Compound, Symmetry, Theory, ΔE_hull [meV/atom], Cohesive energy of the solid [eV/atom], Density of states at the Fermi level [per eV per atom], Bare Sommerfeld coefficient [mJ/(mol K²)], Crystal density [g cm⁻³]
La3As2P, Immm, r2SCAN+rVV10, 3, 5.55, 0.02, 0.30, 5.73
CrP₄, C2/c, r²SCAN, 0.0, 3.72, 0.19, 2.20, 3.72